{"formula": "Sn₂Sr", "sg": "R3̄m, no. 166", "xc": "r2SCAN", "plasma energy ħω_p [eV]": 1.46, "rms Fermi velocity ⟨v_F²⟩^(1/2) [×10⁵ m/s]": 4.38, "ρ·λ [×10⁻¹⁶ Ω m²]": 115, "ωp,min [eV]": 1.28, "plasma frequency along the direction where it is highest [eV]": 1.75, "best-axis ρλ [×10⁻¹⁶ Ω m²]": 88.7}
{"formula": "SSe₉Sn₃Ti₂", "sg": "P3m1, no. 156", "case": "at the lattice parameters of Sn₃Zr₂SSe₉", "xc": "TM", "computed band gap [eV]": 0.25}
{"formula": "BiNb₆Sb", "sg": "Pm3̄, no. 200", "xc": "PBEsol+DMFT", "largest persistent d-electron local moment in the paramagnet [μ_B]": 0.024, "largest equal-time local magnetic moment of any d shell [μ_B]": 1.740, "ratio of the quasiparticle effective mass to the band mass": 1.113}
{"formula": "LiBaHoTe3", "sg": "Cmcm", "xc": "r2SCAN+rVV10", "⟨V_Bader⟩(Li) [Å³]": 3.7, "⟨V_Bader⟩(Ba) [Å³]": 28.7, "⟨V_Bader⟩(Ho) [Å³]": 17.4, "⟨V_Bader⟩(Te) [Å³]": 46.7}
{"formula": "Be₂Co", "sg": "Cmcm, no. 63", "xc": "r2SCAN", "computed band gap [eV]": 0.00}
{"formula": "Sr15LaTa7TcO24N8", "sg": "P1", "xc": "r2SCAN", "ρ [g/cm³]": 6.70, "energy relative to competing phases [meV per atom]": 60, "crystal binding energy relative to isolated atoms [eV atom⁻¹]": 6.26}
{"formula": "ordered Pb₂SnSe₀.₅Te₂.₅", "sg": "P3m1, no. 156", "xc": "LDA", "remark": "doubtful: it includes the strain energy of another functional's geometry", "formation energy [eV atom⁻¹]": -0.35}
{"formula": "Cd₂HgSe₃", "sg": "Imm2, no. 44", "xc": "evGW0@r2SCAN", "computed lowest direct band-gap energy E_dir [eV]": 0.834}